Simulation summary

When LiCu3O2 in #166 is calculated with HSE06, the conventional cell volume (hexagonal axes) is 229.9 Å³ and the number of formula units Z is 3.
We ran r²SCAN on Ir3Sn2S2 in #166 and found that its conventional cell volume (hexagonal axes, Z = 3) is 380.3 Å³.
We ran r²SCAN on NbCrPt5 in #8 and found that its conventional cell volume is 214.5 Å³ and its number of formula units Z is 2.
When Mg4InSe5 in I4/mmm is calculated with PBEsol, the conventional cell volume (Z = 2) is 425.0 Å³.
When Sc2GaAl in Pmma is calculated with r²SCAN, the conventional cell volume is 151.3 Å³ and the number of atoms in the cell is 8.
We ran r²SCAN+U on NiSeO2 in #1 and found that its conventional cell volume is 118.0 Å³, its number of atoms in the cell is 8 and its volume per atom is 14.75 Å³.
We ran PBEsol on ScAlTa2O8 in Cmmm and found that its conventional cell volume is 265.6 Å³ and its number of formula units Z is 2.
When LaFeAl2O6 in #121 is calculated with CHGNet 0.3.0 (machine-learned potential) (remark: not the ground state), the conventional cell volume is 206.8 Å³ and the number of formula units Z is 2.
We ran GFN1-xTB (tight binding) on W4S3Se5 in P3m1 and found that its conventional cell volume is 216.4 Å³ and its number of formula units Z is 1.
When MnFeAl2 in P4/mmm is calculated with PBEsol, the conventional cell volume is 47.91 Å³ and the number of formula units Z is 1.
We ran PET-OMat-S (machine-learned potential) on Ti5Co4Pt in #123 and found that its conventional cell volume (10 atoms) is 136.7 Å³ and its volume per atom is 13.67 Å³.
When dicalcium plumbide in #62 is calculated with r²SCAN, the conventional cell volume is 391.2 Å³, the number of atoms in the cell is 12 and the volume per atom is 32.60 Å³.
We ran PBE+D3 on AlBN2 in #187 and found that its conventional cell volume is 49.38 Å³, its number of formula units Z is 1 and its volume per atom is 12.34 Å³.
When SrSeO3 in Pnma is calculated with r²SCAN, the conventional cell volume is 306.2 Å³, the number of formula units Z is 4 and the volume per atom is 15.31 Å³.
We ran r²SCAN on YRh16Pt7 in #8 and found that its conventional cell volume is 699.8 Å³, its number of atoms in the cell is 48 and its volume per atom is 14.58 Å³.
When B2Al2NP3 in C2 is calculated with LDA, the conventional cell volume is 206.9 Å³ and the number of atoms in the cell is 16.
We ran SCAN+rVV10 on GaAlN2 in R3m and found that its conventional cell volume (hexagonal axes) is 260.4 Å³ and its number of formula units Z is 6.
We ran r²SCAN on Y2Hf3CN4 in #166 and found that its conventional cell volume (hexagonal axes) is 384.3 Å³, its number of atoms in the cell is 30 and its volume per atom is 12.81 Å³.
When SnBiSbTe4 in #160 is calculated with rev-vdW-DF2, the conventional cell volume (hexagonal axes, 21 atoms) is 700.8 Å³.
We ran PBEsol on MgZr2O5 in #63 and found that its conventional cell volume is 428.0 Å³ and its number of atoms in the cell is 32.
We ran r²SCAN on LuNi2Pb in #225 and found that its conventional cell volume (16 atoms) is 266.4 Å³ and its volume per atom is 16.65 Å³.
We ran AM05 on Zn5Se2Te3 in R3m and found that its conventional cell volume (hexagonal axes) is 799.8 Å³, its number of formula units Z is 3 and its volume per atom is 26.66 Å³.
When CsRbOsO4 in #82 is calculated with HSE06, the conventional cell volume is 388.7 Å³ and the number of formula units Z is 2.
We ran r²SCAN on Zn3InAlSe6 in #146 and found that its conventional cell volume (hexagonal axes) is 817.9 Å³, its number of atoms in the cell is 33 and its volume per atom is 24.79 Å³.